{"compound": "CuPtI6", "space_group": "C2/m, monoclinic", "method": "rev-vdW-DF2", "cell volume V [Å³]": 512.6, "number of atoms in the cell": 16, "volume per atom [Å³]": 32.04}
{"compound": "Gd2Mn2Ni5Cu3", "space_group": "Cmc2_1, orthorhombic", "method": "r²SCAN", "unit cell volume [Å³]": 695.0, "number of formula units Z": 4}
{"compound": "LaPtGe3", "space_group": "I4mm, tetragonal", "method": "rev-vdW-DF2", "cell volume V [Å³]": 210.5, "number of formula units Z": 2}
{"compound": "CoPtNi", "space_group": "P3m1, trigonal", "method": "EAM (force field)", "volume of the conventional unit cell [Å³]": 36.64, "number of atoms in the cell": 3}
{"compound": "V2B", "space_group": "I4/mcm, tetragonal", "method": "GGA-PBEsol", "volume of the conventional unit cell (12 atoms) [Å³]": 122.8, "volume per atom [Å³]": 10.23}
{"compound": "KNaZnCdSbP", "space_group": "P3m1, trigonal", "method": "LDA", "cell volume [Å³]": 147.4, "number of formula units Z": 1, "volume per atom [Å³]": 24.57}
{"compound": "NaFe10Co12Bi2", "space_group": "Pmma", "method": "r²SCAN", "unit cell volume (Z = 2) [Å³]": 689.5, "volume per atom [Å³]": 13.79}
{"compound": "NaMgLa2", "space_group": "Pmm2, orthorhombic", "method": "PET-OMat-S (machine-learned potential)", "cell volume [Å³]": 130.0, "number of formula units Z": 1}
{"compound": "zinc (Zn)", "space_group": "I-43d, cubic", "method": "r²SCAN", "volume of the conventional unit cell (12 atoms) [Å³]": 183.3}
{"compound": "ferrous metasilicate orthopyroxene", "method": "LDA", "remark": "it relaxed far from the starting structure", "cell volume V (80 atoms) [Å³]": 843.2, "volume per atom [Å³]": 10.54}
{"compound": "IrAlO4", "space_group": "Cmmm", "method": "MACE-MPA-0 (machine-learned potential)", "cell volume V [Å³]": 121.9, "number of atoms in the cell": 12}
{"compound": "diiron arsenide (Fe2As)", "space_group": "P4/nmm, tetragonal", "method": "vdW-DF2", "volume of the conventional unit cell [Å³]": 91.62, "number of atoms in the cell": 6}
{"compound": "ZnAl2Si2", "space_group": "Pmma, orthorhombic", "method": "r²SCAN", "unit cell volume [Å³]": 1390, "number of formula units Z": 16}
{"compound": "CdZnSeTe", "space_group": "P3m1", "method": "GGA-PBE", "conventional cell volume [Å³]": 118.9, "number of formula units Z": 1}
{"compound": "ScTeCl", "space_group": "Pmmn, orthorhombic", "method": "HSE06+D3", "unit cell volume [Å³]": 174.6, "number of atoms in the cell": 6}
{"compound": "Mo2GeC", "space_group": "P3m1, trigonal", "method": "LDA", "unit cell volume (4 atoms) [Å³]": 57.66}